Simulation summary

Compound	Space group	Method	Remark	Formation energy [eV per atom]
BaZn2P2	P-3m1	r²SCAN	-	-0.8
orthorhombic BaBiO4B	Pnma, orthorhombic	r²SCAN	-	-2.4
cubic Co4ZrHf	F-43m, cubic	r2SCAN-L	-	-0.3
BaSrMnSbO6	F-43m	r²SCAN	-	-2.5
cubic Y4O	Pm-3m, cubic	BEEF-vdW	-	-1.1
Tl6AsPO8	P3	MACE-MPA-0 (machine-learned potential)	-	-1.4
orthorhombic AlZr2Si	Amm2, orthorhombic	r²SCAN	-	-0.8
Sr4PbO5	I4/mmm	r²SCAN	-	-2.6
SrLa8Ir4	I4/m	r²SCAN	-	-0.6
cubic Pd3Li2B	P4332, cubic	GGA-PBEsol	-	-0.5
tetragonal Zn7MgSe8	I-42m, tetragonal	LDA	doubtful: it includes the strain energy of another functional's geometry	-0.6
hexagonal Zn3AuIrNiZr3	P-6, hexagonal	r²SCAN	-	-0.6